{"formula": "1T-VS2", "sg": "P-3m1", "case": "(10-12) surface, ending in S over V", "xc": "r²SCAN+rVV10", "moment within spheres of topmost atoms (V) [μB]": 0.63}